Calculated properties

[DFT-r2SCAN] La3CoGa5 (P-62m): total spin moment = 0.00 μB/formula unit
[DFT-HSE06] KNa3Ca2Si2S8 (P2): net magnetic moment = 0.00 μB/formula unit
[r²SCAN+rVV10] cubic Y3GaBr3 (Pm-3m, #221): total spin moment = 0.00 μB/formula unit
[DFT-HSE06] rhombohedral PbFe2ZrO6 (R32, #155) (remark: another spin order may be lower): total magnetic moment per formula unit = 10.0 μB
[DFT-HSE06] monoclinic Na2ScTiSe4 (P2/m, #10) (remark: another spin order may be lower): net magnetic moment = 1.00 μB/formula unit
[r²SCAN+rVV10] LaSb3S6 (P21/m): magnetic moment per formula unit = 0.00 μB
[r²SCANh] BiRhHf15Ti7O48 (Cmm2): total spin moment per formula unit = 0.00 μB
[DFT-r2SCAN] hexagonal TiMn2 (P6_3/mmc, #194): net magnetic moment = 0.00 μB/formula unit
[r²SCAN+rVV10] orthorhombic Cs2CdO2 (Pbcn, #60): total moment μ_tot = 0.00 μB per formula unit
[DFT-HSE06] tetragonal potassium tetracyanopalladate(II) (I4_1/amd, #141): magnetic moment = 0.00 μB/formula unit
[DFT-r2SCAN] rhombohedral Li3V5O8 (R-3m, #166): net moment = 1.57 μB/formula unit
[DFT-r2SCAN] LaVN3 (P21/c): total moment μ_tot = 0.00 μB per formula unit
[r²SCAN+rVV10] trigonal NiAgBi2 (P-3m1, #164): net magnetic moment = 0.00 μB per formula unit
[DFT-PBE] orthorhombic MnAlB (Cmcm, #63): total spin moment = 0.00 μB/formula unit
[r²SCAN+rVV10] CuP4Se3Cl (P21/c): total spin moment per formula unit = 0.00 μB
[PBE+U] orthorhombic Na4Mn2O5 (Fddd, #70): net moment = 0.00 μB/formula unit